Calculated properties

Within DFT-r2SCAN, CdSiAsP [Cc, No. 9] (T = 300 K) is found to have a cubic-to-harmonic force ratio in percent at classical thermal displacements of 17, a percent 4-phonon contribution to τ⁻¹ of heat-carrying phonons of 11 and a 100 × κ_C/(κ_P + κ_C) of 1.
Within DFT-r2SCAN, GaSi3C3N [Pm, No. 6] (T = 300 K) is found to have a cubic-to-harmonic force ratio in percent at classical thermal displacements of 11, a percent 4-phonon contribution to τ⁻¹ of heat-carrying phonons of 2 and a 100 × κ_C/(κ_P + κ_C) of 0.00.
rhombohedral boron carbide (T = 600 K) was studied in DFT-r2SCAN, where its cubic-to-harmonic force ratio in percent at classical thermal displacements equals 18, its percent 4-phonon contribution to τ⁻¹ of heat-carrying phonons equals 3 and its 100 × κ_C/(κ_P + κ_C) equals 1.
SnRuSbO6 [P42nm, No. 102] (T = 300 K) was studied in DFT-r2SCAN, where its cubic-to-harmonic force ratio in percent at classical thermal displacements equals 13, its percent 4-phonon contribution to τ⁻¹ of heat-carrying phonons equals 4 and its 100 × κ_C/(κ_P + κ_C) equals 1.
Within DFT-r2SCAN, CoAsS [Pca21] (at 600 K) is found to have a cubic-to-harmonic force ratio in percent at classical thermal displacements of 15, a percent 4-phonon contribution to τ⁻¹ of heat-carrying phonons of 6 and a 100 × κ_C/(κ_P + κ_C) of 1.
Within DFT-r2SCAN, beryllium aluminum silicate [P6/mcc, No. 192] (T = 300 K) is found to have a cubic-to-harmonic force ratio in percent at classical thermal displacements of 12, a percent 4-phonon contribution to τ⁻¹ of heat-carrying phonons of 6 and a 100 × κ_C/(κ_P + κ_C) of 6.
SnP2O6F2 [P-3] (at 300 K) was studied in r2SCAN+rVV10, where its cubic-to-harmonic force ratio in percent at classical thermal displacements equals 13, its percent 4-phonon contribution to τ⁻¹ of heat-carrying phonons equals 19 and its 100 × κ_C/(κ_P + κ_C) equals 5.
MoAl4 [Cm] (at 600 K) was studied in DFT-r2SCAN, where its cubic-to-harmonic force ratio in percent at classical thermal displacements equals 20, its percent 4-phonon contribution to τ⁻¹ of heat-carrying phonons equals 9 and its 100 × κ_C/(κ_P + κ_C) equals 23.